Simulation summary

| Crystal | Space group | Case | Theory | DOS within ~0.2 eV of E_F [states/eV per atom] | Maximum site-projected spin moment [μB] |
|---|---|---|---|---|---|
| RuAgCu2 | P3m1 | (11-20) surface, 5.3 Å film | DFT-PBEsol | 0.770 | 0.000 |